Computed values

compound; space group; theory; result; experimental value
TlAlF4; C2/c; r2SCAN shifted to the HSE06 gap; "long-wavelength index of refraction 1.69; high-frequency dielectric constant ε_∞ 2.86; index of refraction at 589 nm 1.72; long-wavelength birefringence 0.069; Δn at 589 nm 0.082; Abbe coefficient 35"; -
Rb3Na3CdBr8; R-3m; r2SCAN+rVV10 shifted to the HSE06 gap; "long-wavelength index of refraction 1.68; high-frequency dielectric constant ε_∞ 2.83; index of refraction at 589 nm 1.71; long-wavelength birefringence 0.005; Δn at 589 nm 0.006; Abbe coefficient 33"; -
In2S3; P61; r2SCAN+rVV10 shifted to the HSE06 gap; "long-wavelength index of refraction 2.36; high-frequency dielectric constant ε_∞ 5.58; index of refraction at 589 nm 2.50; long-wavelength birefringence 0.038; Δn at 589 nm 0.052; E_onset (direct absorption, α = 1/μm) 2.85 eV"; "In2S3 (β, I41/amd): electronic permittivity = 6.5 (300 K, n-type); In2S3 (γ, P-3m1): refractive index = 3.06 (300 K, As-doped)"
TlSeO4; R-3; r2SCAN shifted to the HSE06 gap; "long-wavelength index of refraction 1.89; high-frequency dielectric constant ε_∞ 3.55; index of refraction at 589 nm 1.93; long-wavelength birefringence 0.019; Δn at 589 nm 0.025; Abbe coefficient 26"; -
CsKCdH4; Cmcm; r2SCAN shifted to the HSE06 gap; "long-wavelength index of refraction 1.71; high-frequency dielectric constant ε_∞ 2.94; index of refraction at 589 nm 1.76; long-wavelength birefringence 0.020; Δn at 589 nm 0.021; Abbe coefficient 21"; -
AgAsS2; R-3; r2SCAN shifted to the HSE06 gap; "long-wavelength index of refraction 2.75; high-frequency dielectric constant ε_∞ 7.57; index of refraction at 589 nm 3.03; long-wavelength birefringence 0.341; Δn at 589 nm 0.439; E_onset (direct absorption, α = 1/μm) 2.49 eV"; refractive index = 2.6 (trechmannite, at 671 nm, lithium light), size of the birefringence = 0.05 (trechmannite, at 589 nm)
CmP3O9·3H2O; P-6; r2SCAN shifted to the HSE06 gap; "long-wavelength index of refraction 1.58; high-frequency dielectric constant ε_∞ 2.51; index of refraction at 589 nm 1.60; long-wavelength birefringence 0.050; Δn at 589 nm 0.052; Abbe coefficient 84"; -
RbKPuBr6; P-31c; r2SCAN+rVV10 shifted to the HSE06 gap; "long-wavelength index of refraction 1.75; high-frequency dielectric constant ε_∞ 3.08; index of refraction at 589 nm 1.84; long-wavelength birefringence 0.039; Δn at 589 nm 0.068; E_onset (direct absorption, α = 1/μm) 2.53 eV"; -
Rb3CeBi2S6; C2/m; r2SCAN+rVV10 shifted to the HSE06 gap; "long-wavelength index of refraction 2.26; high-frequency dielectric constant ε_∞ 5.12; index of refraction at 589 nm 2.35; long-wavelength birefringence 0.149; Δn at 589 nm 0.174; Abbe coefficient 20"; -
InGa2AlS6; C2/c; r2SCAN shifted to the HSE06 gap; "long-wavelength index of refraction 2.50; high-frequency dielectric constant ε_∞ 6.25; index of refraction at 589 nm 2.66; long-wavelength birefringence 0.061; Δn at 589 nm 0.125; E_onset (direct absorption, α = 1/μm) 2.48 eV"; -
KLiNpSe3; P21/m; r2SCAN+rVV10 shifted to the HSE06 gap; "long-wavelength index of refraction 2.27; high-frequency dielectric constant ε_∞ 5.15; index of refraction at 589 nm 2.46; long-wavelength birefringence 0.215; Δn at 589 nm 0.327; E_onset (direct absorption, α = 1/μm) 2.49 eV"; -
KCrP2S7; C2; r2SCAN shifted to the HSE06 gap; "long-wavelength index of refraction 2.25; high-frequency dielectric constant ε_∞ 5.05; index of refraction at 589 nm 2.37; long-wavelength birefringence 0.180; Δn at 589 nm 0.232; Abbe coefficient 13"; -
TlGdTe2; R-3m; r2SCAN+rVV10 shifted to the HSE06 gap; "long-wavelength index of refraction 3.04; high-frequency dielectric constant ε_∞ 9.21; index of refraction at 589 nm 3.64; long-wavelength birefringence 0.049; Δn at 589 nm 0.065; E_onset (direct absorption, α = 1/μm) 1.93 eV"; -
V2O3F3; P1; r2SCAN+U shifted to the HSE06 gap; "long-wavelength index of refraction 1.98; high-frequency dielectric constant ε_∞ 3.91; index of refraction at 589 nm 2.06; long-wavelength birefringence 0.171; Δn at 589 nm 0.210; Abbe coefficient 12"; -
MgFeSi2O6; C2/c; r2SCAN+U shifted to the HSE06 gap; "long-wavelength index of refraction 1.69; high-frequency dielectric constant ε_∞ 2.85; index of refraction at 589 nm 1.70; long-wavelength birefringence 0.011; Δn at 589 nm 0.011; Abbe coefficient 55"; MgFeSi2O6 (phase not stated): refractive index = 1.7079 (at 589 nm, least principal value)
BaGa2I4; C2/m; r2SCAN+rVV10 shifted to the HSE06 gap; "long-wavelength index of refraction 2.21; high-frequency dielectric constant ε_∞ 4.90; index of refraction at 589 nm 2.35; long-wavelength birefringence 0.071; Δn at 589 nm 0.082; Abbe coefficient 11"; -
Au2Ga2Se3S; C2; r2SCAN shifted to the HSE06 gap; "long-wavelength index of refraction 2.76; high-frequency dielectric constant ε_∞ 7.64; index of refraction at 589 nm 3.06; long-wavelength birefringence 0.067; Δn at 589 nm 0.081; E_onset (direct absorption, α = 1/μm) 2.46 eV"; -
C4H11NO2; P21/c; r2SCAN+rVV10 shifted to the HSE06 gap; "long-wavelength index of refraction 1.57; high-frequency dielectric constant ε_∞ 2.45; index of refraction at 589 nm 1.58; long-wavelength birefringence 0.006; Δn at 589 nm 0.005; Abbe coefficient 73"; -
BiRuO4; Cmcm; r2SCAN shifted to the HSE06 gap; "long-wavelength index of refraction 3.08; high-frequency dielectric constant ε_∞ 9.49; index of refraction at 589 nm 3.97; long-wavelength birefringence 0.378; Δn at 589 nm 0.847; E_onset (direct absorption, α = 1/μm) 2.23 eV"; -
Rb2MgFeH6; P-3m1; r2SCAN shifted to the HSE06 gap; "long-wavelength index of refraction 1.70; high-frequency dielectric constant ε_∞ 2.91; index of refraction at 589 nm 1.74; long-wavelength birefringence 0.080; Δn at 589 nm 0.094; Abbe coefficient 28"; -
C22H16O; P-1; r2SCAN+rVV10 shifted to the HSE06 gap; "long-wavelength index of refraction 1.96; high-frequency dielectric constant ε_∞ 3.85; index of refraction at 589 nm 2.14; long-wavelength birefringence 0.558; Δn at 589 nm 0.850; E_onset (direct absorption, α = 1/μm) 2.73 eV"; -
K6MoP4; P63mc; r2SCAN+rVV10 shifted to the HSE06 gap; "long-wavelength index of refraction 2.50; high-frequency dielectric constant ε_∞ 6.27; index of refraction at 589 nm 3.38; long-wavelength birefringence 0.044; Δn at 589 nm 0.520; E_onset (direct absorption, α = 1/μm) 1.64 eV"; -
LiAg2GaF6; P21/c; r2SCAN shifted to the HSE06 gap; "long-wavelength index of refraction 1.60; high-frequency dielectric constant ε_∞ 2.56; index of refraction at 589 nm 1.61; long-wavelength birefringence 0.002; Δn at 589 nm 0.002; Abbe coefficient 64"; -
ordered Cs0.5Rb0.5S; Pnma; r2SCAN+rVV10 shifted to the HSE06 gap; "long-wavelength index of refraction 1.80; high-frequency dielectric constant ε_∞ 3.26; index of refraction at 589 nm 1.85; long-wavelength birefringence 0.191; Δn at 589 nm 0.215; Abbe coefficient 21"; -